First-principles data

Au5Co (space group Cmmm) by PBEsol (remark: another spin order may be lower) => magnetic moment 1.69 μB per formula unit